Calculated properties

With r2SCAN+U, we obtain for monoclinic MnNiLi2O4 (space group C2/m) a density of 4.62 g/cm³ and an energy above competing phases of 25 meV/atom.